Computed values

| Formula | Symmetry | Method | Calculated energy band gap [eV] |
|---|---|---|---|
| Sr2Hg2As3 | C2/m | r2SCAN | 0.0 |